orthorhombic RbTlCl2F2 (No. 63) | HSEsol | conventional cell volume (24 atoms) 605.0 Å³ | volume per atom 25.21 Å³
cubic HgTe (No. 216) | r2SCAN | conventional cell volume (Z = 4) 284.1 Å³